DFT results

According to r2SCAN+rVV10, RhF$_3$(01$\bar{1}$2) covered by SrPd$_2$(111) (remark: this method failed a lab check: work of separation) has a work of separation of 2.53 J m-2.
At the r2SCAN+rVV10 level, InN(11$\bar{2}$0) covered by HfTe$_3$(001) (remark: this method failed a lab check: work of separation) shows a work of separation of 0.50 J m-2.
At the r2SCAN+rVV10 level, BP(110) covered by IrO$_2$(100) (remark: this method failed a lab check: work of separation) shows a work of separation of 5.58 J m-2.
At the r2SCAN+rVV10 level, P-4m2 CdZnTe2(100) [zincblende (110)] on Pmc21 ScAlN2(100) [wurtzite (11-20)] shows a work of separation of 0.79 J m-2, a minimum interfacial distance of 1.91 angstrom and an interface dipole of 2.00 eV.
At the r2SCAN+rVV10 level, MoSi$_2$(110) with a CuZn(110) overlayer shows a work of separation of 2.95 J m-2, an interfacial work of adhesion (bounded above by 2γ of the metal) of 2.95 J m-2, a contact angle of 34 degrees and an equilibrium interfacial distance d$_0$ of 2.15 angstrom.
According to r2SCAN+rVV10, Ta$_2$O$_5$(100) with a Ni(001) overlayer (remark: this method failed a lab check: a work of adhesion's change between two substrates) has a work of separation of 1.43 J m-2, an interfacial work of adhesion (bounded above by 2γ of the metal) of 1.43 J m-2 and a contact angle of 121 degrees.
According to r2SCAN+rVV10, TaON(100) covered by BaSe$_3$(001) has a work of separation of 0.825 J m-2, a minimum interfacial distance of 2.72 angstrom and an interface dipole of -0.357 eV.
According to r2SCAN+rVV10, CuGaO$_2$(01$\bar{1}$2) covered by cubic HfO$_2$(110) has a work of separation of 1.33 J m-2, a minimum interfacial distance of 1.85 angstrom and an interface dipole of -1.65 eV.
According to r2SCAN+rVV10, BeO(11$\bar{2}$0) covered by ScAl$_3$(100) (remark: this method failed a lab check: work of separation) has a work of separation of 0.561 J m-2.
At the r2SCAN+rVV10 level, Ge(100) covered by BaMoO$_4$(001) shows a work of separation of 0.67 J m-2, a minimum interfacial distance of 1.99 angstrom and an interface dipole of -1.34 eV.
According to r2SCAN+rVV10, Pa-3 SrN2O6(111) on P63/mmc WS2(0001) has a work of separation of 0.20 J m-2, a minimum interfacial distance of 3.02 angstrom and an interface dipole of 0.01 eV.
According to r2SCAN+rVV10, ScAlN$_2$(010) [wurtzite (10-10)] covered by BP(100) has a work of separation of 2.85 J m-2, a minimum interfacial distance of 1.37 angstrom and an interface dipole of 3.53 eV.
At the r2SCAN+rVV10 level, rhombohedral LaAlO$_3$(10$\bar{1}$4) covered by SiGe(110) shows a work of separation of 1.94 J m-2, a minimum interfacial distance of 1.75 angstrom and an interface dipole of 2.59 eV.
At the r2SCAN+rVV10 level, 4H SiC(10$\bar{1}$0) covered by Cs$_2$P$_3$(001) shows a work of separation of 0.51 J m-2, a minimum interfacial distance of 3.18 angstrom and an interface dipole of -3.19 eV.
At the r2SCAN+rVV10 level, orthorhombic perovskite BaTiO$_3$(010) covered by V$_3$Sn(110) (remark: this method failed a lab check: work of separation) shows a work of separation of 2.43 J m-2.
At the r2SCAN+rVV10 level, ScF$_3$(110) covered by Mg$_2$Si(111) shows a work of separation of 0.88 J m-2, a minimum interfacial distance of 1.97 angstrom and an interface dipole of -2.71 eV.
According to r2SCAN+rVV10, Zr$_3$GeO$_8$(101) covered by CdZnTe$_2$(100) [zincblende (110)] has a work of separation of 0.86 J m-2, a minimum interfacial distance of 1.95 angstrom and an interface dipole of 1.18 eV.
According to r2SCAN+rVV10, K$_3$OI(100) covered by TcP$_3$(100) has a work of separation of 0.889 J m-2, a minimum interfacial distance of 1.88 angstrom and an interface dipole of 2.88 eV.
According to r2SCAN+rVV10, LiOH(001) covered by InSe(0001) (P6$_3$/mmc) has a work of separation of 0.20 J m-2, a minimum interfacial distance of 2.73 angstrom and an interface dipole of 0.33 eV.
At the r2SCAN+rVV10 level, TaC(100) covered by TaNi$_2$(001) shows a work of separation of 4.25 J m-2, a minimum interfacial distance of 1.88 angstrom and a work function difference (TaNi$_2$ minus TaC) of 1.60 eV.
According to r2SCAN+rVV10, XeF$_2$(110) covered by CuBS$_2$(110) has a work of separation of 0.21 J m-2, a minimum interfacial distance of 2.28 angstrom and an interface dipole of 0.31 eV.
At the r2SCAN+rVV10 level, BAs(110) covered by AlInAs$_2$(112) [zincblende (110)] shows a work of separation of 1.06 J m-2, a minimum interfacial distance of 2.07 angstrom and an interface dipole of -0.36 eV.
According to r2SCAN+rVV10, Pd$_{13}$Te$_3$(100) covered by FeAl$_3$Si$_2$(100) has a work of separation of 3.61 J m-2, a minimum interfacial distance of 2.30 angstrom and a work function difference (FeAl$_3$Si$_2$ minus Pd$_{13}$Te$_3$) of -0.18 eV.
According to r2SCAN+rVV10, Pm-3m ThTe(110) on I-42d MgGeAs2(100) (remark: this method failed a lab check: work of separation) has a work of separation of 1.66 J m-2.
According to r2SCAN+rVV10, V$_2$GaC(0001) covered by Pb(111), fit 2 has a work of separation of 2.79 J m-2, a minimum interfacial distance of 2.71 angstrom and a work function difference (Pb minus V$_2$GaC) of -0.955 eV.
At the r2SCAN+rVV10 level, LiTaO$_3$(11$\bar{2}$0) covered by LaCuO$_2$(11$\bar{2}$0) shows a work of separation of 1.23 J m-2, a minimum interfacial distance of 1.98 angstrom and an interface dipole of -1.81 eV.
According to r2SCAN+rVV10, CuInS$_2$(110) covered by AlInP$_2$(112) [zincblende (110)], fit 2 has a work of separation of 1.66 J m-2, a minimum distance across the interface of 2.24 angstrom and an interface dipole of -0.10 eV.
At the r2SCAN+rVV10 level, I4mm BaSrTi2O6(110) [perovskite (100)] on R-3 BiI3(01-12) shows a work of separation of 0.47 J m-2, a minimum interfacial distance of 2.42 angstrom and an interface dipole of -0.93 eV.
At the r2SCAN+rVV10 level, P63/mmc CuScO2(11-20) on P-4m2 Ga2AsP(100) [zincblende (110)] shows a work of separation of 1.00 J m-2, a minimum interfacial distance of 2.01 angstrom and an interface dipole of -1.81 eV.
According to r2SCAN+rVV10, Al$_5$C$_3$N(0001) covered by FeRh(110) (remark: this method failed a lab check: work of separation) has a work of separation of 1.82 J m-2.
At the r2SCAN+rVV10 level, CoSi(100) covered by ThSe(100) shows a work of separation of 2.76 J m-2, a minimum interfacial distance of 2.49 angstrom and a work function difference (ThSe minus CoSi) of -1.95 eV.
At the r2SCAN+rVV10 level, MgF$_2$(100) covered by cubic HfO$_2$(111) shows a work of separation of 1.32 J m-2, a minimum interfacial distance of 1.98 angstrom and an interface dipole of -0.690 eV.